{"compound": "Y₄S₄TeSe", "space_group": "C2/m, No. 12", "method": "PET-OMat-S (machine-learned potential)", "unit-cell volume [Å³]": 582.6, "number of formula units Z": 2}
{"compound": "Lu₁₇Al₆HfO₃₆", "space_group": "P1, No. 1", "method": "DFT-r2SCAN", "unit-cell volume (60 atoms) [Å³]": 738.6, "volume per atom [Å³]": 12.31}
{"compound": "SmTlSe2", "space_group": "R-3m", "method": "DFT-r2SCAN", "unit-cell volume (hexagonal axes, Z = 3) [Å³]": 365.1}
{"compound": "W2Re2Se7Te", "space_group": "Pm", "method": "r2SCAN+D3(BJ)", "unit-cell volume [Å³]": 251.1, "number of formula units Z": 1}